C$_{11}$H$_{10}$O$_{2}$ (space group P$\bar{1}$) was studied in r²SCAN+rVV10 shifted to the HSE06 gap, where its index of refraction at 4° to the b-axis for a wavelength of 589 nm equals 1.57, its refractive index at 589 nm for light polarized at 26° to a equals 1.89 and its principal refractive index at 589 nm (axis inclined 34° to c) equals 2.28.
MnSc2SnO6 (space group R3) was studied in r²SCAN+U, where its effective mass of electrons equals 0.54 m₀.
Within HSE06, C on O's site next to Ca on Hf's site in monoclinic HfO2 (space group P21/c) (remark: the host may rearrange around C_O–Ca_Hf(+1)) is found to have a complex binding energy for $\mathrm{C_{O}}^{3+}$ + $\mathrm{Ca_{Hf}}^{2-}$ -> ($\mathrm{C_{O}}$–$\mathrm{Ca_{Hf}}$)$^{+}$ (energy released on pairing) of 2.16 eV.
HfNb2Ga4 (space group I4/mmm) was studied in r²SCAN, where its plasma frequency ω$_{p}$ equals 2.71 eV, its v$_{F}$,rms equals 4.58 ×10⁵ m/s, its ρλ equals 33.0 ×10⁻¹⁶ Ω m², its smallest intraband plasma frequency equals 2.67 eV, its ħω_p (max) equals 2.73 eV and its ρ × λ (best axis) equals 32.5 ×10⁻¹⁶ Ω m².